Q: What does DFT-r2SCAN give for ordered In₀.₅Al₀.₅O (Pna2₁, #33)?
A: The total magnetic moment per atom is 0.0 μB/atom.

Q: What does DFT-r2SCAN give for Co₃Sn₂Se₂ (R3̄m, #166)?
A: The total magnetic moment per atom is 0.1 μB/atom.

Task: estimate the DFT-r2SCAN result for ordered Zr₀.₅Ti₀.₅Ta (F4̄3m, #216).
Answer: total magnetic moment per atom 0.3 μB/atom

Task: estimate the DFT-r2SCAN result for TiTaMoCo (Imm2, #44).
Answer: total magnetic moment per atom 0.3 μB/atom

Task: estimate the r2SCAN+D3(BJ) result for VNb2Pt2S10 (P-3m1).
Answer: total magnetic moment per atom 0.1 μB/atom

Q: What does LDA+U give for CoF₃ (Pm3̄m, #221)?
A: The total magnetic moment per atom is 1.0 μB/atom.

Task: estimate the DFT-r2SCAN result for Pt₂Ge₃ (Pnma, #62).
Answer: total magnetic moment per atom 0.0 μB/atom

Q: What does DFT-r2SCAN give for NdMn₄Al₈ (I4/mmm, #139) (remark: 4f moments left out)?
A: The total magnetic moment per atom is 0.0 μB/atom.

Task: estimate the DFT-r2SCAN result for TiCu₃Si₃ (Pmn2₁, #31).
Answer: total magnetic moment per atom 0.0 μB/atom

Q: What does r2SCAN+U give for Sr₂CoMoO₆ (C2/m, #12)?
A: The total magnetic moment per atom is 0.0 μB/atom.

Task: estimate the DFT-r2SCAN result for BaCaRuInO₆ (F4̄3m, #216) (remark: not the ground state).
Answer: total magnetic moment per atom 0.3 μB/atom

Task: estimate the AM05 result for UFeGa5 (P4/mmm).
Answer: total magnetic moment per atom 0.2 μB/atom

Q: What does r2SCAN+U give for NiSi(BO₃)₂ (R3̄, #148)?
A: The total magnetic moment per atom is 0.2 μB/atom.

Q: What does DFT-r2SCAN give for Ni3Zr4S8 (P3m1)?
A: The total magnetic moment per atom is 0.0 μB/atom.

Task: estimate the DFT-HSE06 result for MgAlSbTe (Pna2₁, #33).
Answer: total magnetic moment per atom 0.0 μB/atom

Task: estimate the r2SCAN+U result for TlFePuO6 (C2/c).
Answer: total magnetic moment per atom 0.0 μB/atom

Task: estimate the DFT-r2SCAN result for Pt5Cu2Sn (Pbam).
Answer: total magnetic moment per atom 0.0 μB/atom

Task: estimate the DFT-r2SCAN result for BaThIr₂Si₆ (P4mm, #99).
Answer: total magnetic moment per atom 0.0 μB/atom

Q: What does DFT-r2SCAN give for Lu₇Y₈InO₁₆(O₂)₈ (Cm, #8)?
A: The total magnetic moment per atom is 0.0 μB/atom.

Task: estimate the DFT-r2SCAN result for KIn₃ (I4̄m2, #119).
Answer: total magnetic moment per atom 0.0 μB/atom

Q: What does OFR2 give for CrFeIr₂ (P2/m, #10) (remark: doubtful)?
A: The total magnetic moment per atom is 0.4 μB/atom.

Q: What does DFT-r2SCAN give for Ti₆NiAl₂ (P6̄2m, #189)?
A: The total magnetic moment per atom is 0.0 μB/atom.

Q: What does DFT-r2SCAN give for CuPdO2 (Pmmm)?
A: The total magnetic moment per atom is 0.0 μB/atom.

Q: What does r2SCAN+U give for Mn₂O₃ (C2/c, #15)?
A: The total magnetic moment per atom is 0.0 μB/atom.

Q: What does DFT-r2SCAN give for ζ-Mn₂N?
A: The total magnetic moment per atom is 0.0 μB/atom.

Task: estimate the DFT-r2SCAN result for Tl₂Ca₂PuO₆ (C2/m, #12).
Answer: total magnetic moment per atom 0.2 μB/atom

Task: estimate the r2SCAN+rVV10 result for BeGaAsTe (P3m1, #156).
Answer: total magnetic moment per atom 0.0 μB/atom

Q: What does DFT-r2SCAN give for Sr₂HfIrO₆ (C2/m, #12)?
A: The total magnetic moment per atom is 0.1 μB/atom.

Task: estimate the DFT-r2SCAN result for CeN (Fm3̄m, #225).
Answer: total magnetic moment per atom 0.3 μB/atom

Task: estimate the DFT-r2SCAN result for Fe₄Rh₄Ir₅ (I4/m, #87).
Answer: total magnetic moment per atom 0.0 μB/atom

Task: estimate the DFT-r2SCAN result for MnNi₂Pd₃ (P3̄m1, #164).
Answer: total magnetic moment per atom 1.1 μB/atom

Q: What does r2SCAN+rVV10 give for IrTaNbO7 (P21/c)?
A: The total magnetic moment per atom is 0.0 μB/atom.